Calculated properties

Q: What does r²SCAN+rVV10 give for a cubic NiAl(111)/orthorhombic TaVO<sub>5</sub>(010) junction?
A: The shortest interatomic distance across the interface is 1.75 Å and the dipole-induced potential shift at the interface is -1.90 eV.